DFT results

## HgSbF₃ (space group R3m)
optB86b-vdW results
average volume per atom: 21.4 Å^3/atom